Within r2SCAN+rVV10, Mg<sub>3</sub>Sb<sub>2</sub>(10-11) with a ZrSi<sub>2</sub>(021) overlayer is found to have a shortest nearest-neighbor distance across the interface of 2.53 Å and an interface dipole potential of 1.33 eV.